DFT results

Q: What does r²SCAN give for ScBiS₂ [C2/c, #15] (under uniaxial strain of -1.6% in the [010] direction) (remark: doubtful)?
A: The energy relative to the unstrained cell is 1.318 meV/atom.

Task: estimate the r2SCAN+rVV10 result for CsAgMgTe2 [I-4m2] (-1.5% uniaxial strain along [100]).
Answer: energy relative to the unstrained cell 1.092 meV/atom and uniaxial stress, positive in tension -0.693 GPa

Q: What does r²SCAN give for RbBa2TaO5 [Immm] (+1.6% biaxial strain in the (010) plane, other dimensions held)?
A: The energy relative to the unstrained cell is 6.653 meV/atom and the mean in-plane stress, positive in tension is 3.587 GPa.

Task: estimate the vdW-DF-cx result for Ba4PBiO [I4mm] (+0.75% shear strain between [100] and [001]).
Answer: energy relative to the unstrained cell 0.093 meV/atom and shear stress 0.116 GPa

Task: estimate the GAM result for Ag₆SnSO₈ [I4₁/amd, #141] (biaxial ε∥ = +1%, (110) plane).
Answer: energy relative to the unstrained cell 0.332 meV/atom and mean in-plane stress, positive in tension 0.485 GPa

Q: What does GGA-PBEsol give for fluorite CdF2 [Fm-3m] (-2.25% uniaxial strain along [111], other dimensions held)?
A: The energy relative to the unstrained cell is 3.646 meV/atom and the uniaxial stress, positive in tension is -3.393 GPa.

Task: estimate the GGA-PBEsol result for ordered Ge₀.₁₂₅Si₀.₈₇₅ [I4̄2m, #121] (under biaxial strain of +3% in the (001) plane, other dimensions fixed).
Answer: energy relative to the unstrained cell 22.63 meV/atom and mean in-plane stress, positive in tension 5.585 GPa

Q: What does MS0 give for cubic diamond (C) (biaxial ε∥ = -2.4%, (110) plane)?
A: The energy relative to the unstrained cell is 28.58 meV/atom and the mean in-plane stress, positive in tension is -34.69 GPa.